DFT results

Formula & Symmetry & Method & Result \\
\hline
monoclinic La3Pd4Ag2 & C2/m & DFT (r2SCAN) & small-sphere absorption in water over the 400–700 nm range 19 μm²/μm³; small-sphere absorption in water over the 700–1350 nm range 6.9 μm²/μm³ \\
monoclinic TlCoVCl6 & C2 & r2SCAN+U+rVV10 & electron effective mass m* 14.00 m_0 \\